We ran DFT (PBEsol) on zinc silicon phosphide in Pna2₁ and found that its unit cell volume is 299.6 Å³ and its number of atoms in the cell is 16.